We ran r2SCAN+rVV10 on a-Si0.7N0.3 (density 2.659 g/cm³) (remark: a learned potential made the glass) and found that its modulus of elasticity is 164 GPa, its mean coordination number (MCN) is 3.71, its avg. bond length is 2.065 Å, its energy of formation is -0.374 eV per atom and its scalar pressure is -0.12 GPa.
When amorphous B75N25 at 3.126 g/cm³ is calculated with r2SCAN+rVV10 (remark: a learned potential made the glass), the modulus of elasticity is 614.709 GPa, the mean coordination number (MCN) is 4.988, the avg. bond length is 1.666 Å, the energy of formation is -0.235 eV per atom and the scalar pressure is 24.354 GPa.
We ran r2SCAN+rVV10 on a-C11H25Si64 (density 2.160 g/cm³) (remark: a learned potential made the glass) and found that its modulus of elasticity is 98.413 GPa, its avg. bond length is 2.262 Å, its energy of formation is 0.180 eV per atom and its scalar pressure is 1.046 GPa.
When rutile NbO2 is calculated with r2SCAN meta-GGA, the modulus of elasticity is 268 GPa.
When a-B22C21H35N22 (density 2.696 g/cm³) is calculated with r2SCAN+rVV10 (remark: a learned potential made the glass), the modulus of elasticity is 389 GPa, the mean coordination number (MCN) is 3.77, the avg. bond length is 1.521 Å, the energy of formation is -0.133 eV per atom and the scalar pressure is 34 GPa.
We ran r2SCAN+rVV10 on a-C76Si24 (density 2.049 g/cm³) (remark: a learned potential made the glass) and found that its modulus of elasticity is 154.050 GPa, its mean coordination number (MCN) is 3.235, its avg. bond length is 1.708 Å, its energy of formation is 0.592 eV per atom and its scalar pressure is -5.281 GPa.
When a-C49H24N10Si17 (density 1.893 g/cm³) is calculated with r2SCAN+rVV10 (remark: a learned potential made the glass), the modulus of elasticity is 104.743 GPa, the mean coordination number (MCN) is 3.315, the avg. bond length is 1.654 Å, the energy of formation is 0.050 eV per atom and the scalar pressure is -1.289 GPa.